DFT results

Cu1 S7 Sn1 Tb3 (P6$_3$), 600 K / DFT-r2SCAN / frequency below which phonons contribute 50% of κ$_L$ in 100 nm grains: 34 1/cm / frequency below which phonons contribute 90% of κ$_L$ in 100 nm grains: 100 1/cm
Ba4B2ON4 (Cmce), N on B's site, in the growth that favours it most / r2SCAN with HSE06 band edges (remark: further charges may be stable) / E$_{form}$ at the VBM (q = +2): -2.02 eV / E$_{form}$ at the VBM (q = +1): -0.32 eV / E$_{form}$ at the VBM (q = 0): 1.44 eV / E$_{form}$ at the VBM (q = -1): 4.63 eV / E$_{form}$ at the VBM (q = -2): 7.95 eV
Hf1 O4 W1 (Cmmm) / r2SCAN+U / mean atoms-in-molecules (AIM) charge on Hf: 2.75 e / mean atoms-in-molecules (AIM) charge on W: 2.54 e / mean atoms-in-molecules (AIM) charge on O: -1.32 e
Fe1 Pd4 W1 (P4/mmm) / DFT-r2SCAN (remark: metallic, and in good metals electrons carry most of the heat) / K/μ: 2.52 / longitudinal wave speed c$_L$: 4.94 km/s / v$_t$: 2.51 km/s / mean acoustic wave velocity: 2.82 km/s / Debye characteristic temperature: 343 K / minimum lattice thermal conductivity κ$_{min}$: 0.93 W/m·K